Computed values

Task: estimate the r2SCAN result for RhCoS₄ (P2₁/c).
Answer: stiffness coefficient c11 230 GPa, stiffness coefficient c12 65.8 GPa, stiffness coefficient c13 68.0 GPa, stiffness coefficient c22 255 GPa, stiffness coefficient c23 62.7 GPa and stiffness coefficient c33 250 GPa

Task: estimate the r2SCAN result for RhNiSrSb₂ (P4/nmm).
Answer: stiffness coefficient c11 136 GPa, stiffness coefficient c12 62.3 GPa, stiffness coefficient c13 70.4 GPa, stiffness coefficient c33 143 GPa, stiffness coefficient c44 44.8 GPa and stiffness coefficient c66 34.3 GPa

Q: What does r2SCAN+U give for AlNiNa₂F₇ weberite?
A: The stiffness coefficient c44 is 54.2 GPa, the stiffness coefficient c55 is 32.8 GPa and the stiffness coefficient c66 is 44.9 GPa.

Q: What does r2SCAN give for Au₄ZrMg (Cmmm)?
A: The stiffness coefficient c44 is 48.9 GPa, the stiffness coefficient c55 is 15.2 GPa and the stiffness coefficient c66 is 60.1 GPa.

Q: What does r2SCAN give for GaZnRh₄Fe₂ (P4/mmm)?
A: The stiffness coefficient c11 is 372 GPa, the stiffness coefficient c12 is 120 GPa, the stiffness coefficient c13 is 161 GPa, the stiffness coefficient c33 is 328 GPa, the stiffness coefficient c44 is 126 GPa and the stiffness coefficient c66 is 83.4 GPa.

Task: estimate the r2SCAN+rVV10 result for Cs₂Se₅ (P2₁2₁2₁).
Answer: stiffness coefficient c44 3.9 GPa, stiffness coefficient c55 5.4 GPa and stiffness coefficient c66 6.7 GPa

Task: estimate the r2SCAN+U result for FeCuF₅ (P-1).
Answer: stiffness coefficient c44 62.3 GPa, stiffness coefficient c55 35.3 GPa, stiffness coefficient c66 27.8 GPa, stiffness coefficient c14 15.7 GPa, stiffness coefficient c15 -17.8 GPa and stiffness coefficient c16 -10.8 GPa

Q: What does r2SCAN give for Ti₈CN₂ (C2/m)?
A: The stiffness coefficient c44 is 79.9 GPa, the stiffness coefficient c55 is 74.8 GPa, the stiffness coefficient c66 is 77.4 GPa, the stiffness coefficient c15 is 23.2 GPa, the stiffness coefficient c25 is -12.4 GPa and the stiffness coefficient c35 is 9.4 GPa.

Task: estimate the r2SCAN result for La2Mg4NiRu (Amm2).
Answer: stiffness coefficient c11 74.9 GPa, stiffness coefficient c12 53.1 GPa, stiffness coefficient c13 32.0 GPa, stiffness coefficient c22 74.5 GPa, stiffness coefficient c23 46.5 GPa and stiffness coefficient c33 64.0 GPa

Q: What does r2SCAN+rVV10 give for beta-TiH₂P₂O₈?
A: The stiffness coefficient c11 is 134 GPa, the stiffness coefficient c12 is 10.9 GPa, the stiffness coefficient c13 is 12.9 GPa, the stiffness coefficient c22 is 168 GPa, the stiffness coefficient c23 is 8.7 GPa and the stiffness coefficient c33 is 62.5 GPa.

Task: estimate the r2SCAN result for Sn₂GaV₂ (Cmce).
Answer: stiffness coefficient c44 67.4 GPa, stiffness coefficient c55 72.5 GPa and stiffness coefficient c66 62.9 GPa

Task: estimate the r2SCAN result for Ti6N5 (C2/m).
Answer: stiffness coefficient c11 451 GPa, stiffness coefficient c12 143 GPa, stiffness coefficient c13 142 GPa, stiffness coefficient c22 457 GPa, stiffness coefficient c23 144 GPa and stiffness coefficient c33 458 GPa